First-principles data

crystal, symmetry, method, remark, magnetic moment [μB/formula unit]
TiHf2NbO8, "Cmm2, #35", vdW-DF2, another spin order may be lower, 0.98
CoPtAgAl3, "I4/mmm, #139", r²SCAN, another spin order may be lower, 1.28
Cu2BeSiSe4, I-42m, r²SCAN, -, 0.00
Y2TiNiSi2, P-4m2, PBEsol, another spin order may be lower, 0.89
U2Ir5PdB2, P4/mmm, r2SCAN+rVV10, -, 4.35
MnSi4, "Im-3m, #229", LDA, another spin order may be lower, 1.13
Ti2WCr3, P4/mmm, PBEsol, another spin order may be lower, 0.73
ZnCr2O2Cl4, "P21/c, #14", r2SCAN+rVV10, the magnetic order is undecided, 6.00
Ni9ZnBi2, "P4/mmm, #123", WC, -, 0.39
RbPt2Zn3, Cmcm, r²SCAN, -, 0.00
YCoNi, "P-6m2, #187", r²SCAN, -, 0.00
BiCoMn2O6, "P2/c, #13", r2SCAN+U+rVV10, -, 7.0
Ti2PdSn, I4/mmm, r²SCAN, -, 2.2
Ba2CoVO6, "Fm-3m, #225", PBEsol, "doubtful: the run may have ended in a false, metastable or unconverged electronic or spin state; another spin order may be lower", 2.95
TiV4W8Hg2, "P21/m, #11", r²SCAN, the magnetic order is undecided, 0.00
CoNi, "P-6m2, #187", TPSS, -, 2.34
MgNiC2O6, "R-3, #148", BLYP, -, 2.0
CsInO2, R-3m, r2SCANh, -, 0.00
Mg2ZnP2, "P3m1, #156", r²SCAN, -, 0.00
IO2F, Cc, r²SCAN, -, 0.00
AgCo2BiO4, "P4/nmm, #129", r²SCAN, -, 0.02
LaYSc2Te6, "P21/m, #11", r2SCAN+rVV10, -, 0.00
La2WO6, Ccce, r²SCAN, -, 0.00
Cs2PbHgF6, "Fm-3m, #225", r2SCANh, -, 0.00